Simulation summary

formula; symmetry; functional; result
cubic BAs; -; PBEsol; "unit cell volume (8 atoms) 108.8 Å³; volume per atom 13.61 Å³"
In2Ga3AlSb6; P3m1; PBEsol; "cell volume V (12 atoms) 368.0 Å³; volume per atom 30.67 Å³"
monoclinic intermetallic MnRh2Cu6; C2/m; PBEsol; "unit-cell volume 216.4 Å³; number of atoms in the cell 18"
tetragonal potassium cobalt arsenide KCoAs; P4/nmm; r²SCAN; "volume of the conventional unit cell (Z = 2) 161.8 Å³; volume per atom 26.97 Å³"
rock-salt InN; Fm-3m; optB88-vdW; cell volume V (8 atoms) 106.0 Å³
RbAuSe2; Cmcm; r²SCAN+rVV10; volume of the conventional unit cell (16 atoms) 594.7 Å³
tetragonal uranium silicide U3Si2; P4/mbm; r²SCAN; "conventional cell volume 218.9 Å³; number of atoms in the cell 10"
tetragonal intermetallic Hf3Cu; P4/mmm; PBEsol; "unit-cell volume 75.44 Å³; number of atoms in the cell 4; volume per atom 18.86 Å³"
Cs6PbF8; R-3; PBE0; unit cell volume (hexagonal axes, 45 atoms) 1166 Å³
RbTl2BiSe3; P213; r²SCAN+rVV10; "cell volume V (Z = 4) 897.4 Å³; volume per atom 32.05 Å³"
RbTlH2S2; I4/m; HSE06; "conventional cell volume (Z = 4) 542.2 Å³; volume per atom 22.59 Å³"
monoclinic intermetallic Sc3Au4Al7; C2/m; r²SCAN; "unit cell volume 496.7 Å³; number of atoms in the cell 28"
monoclinic SnAsS3; C2/m; rev-vdW-DF2; "unit cell volume (20 atoms) 485.1 Å³; volume per atom 24.26 Å³"
Ca2MgCo9; R3m; PBE; "cell volume (hexagonal axes) 510.8 Å³; number of formula units Z 3"
monoclinic CsSbSe2; P2_1/c; optB88-vdW; "conventional cell volume 574.7 Å³; number of formula units Z 4"
trigonal rubidium potassium sodium phosphide RbK3Na2P2; P3m1; r²SCAN-L; "unit-cell volume 248.4 Å³; number of formula units Z 1; volume per atom 31.06 Å³"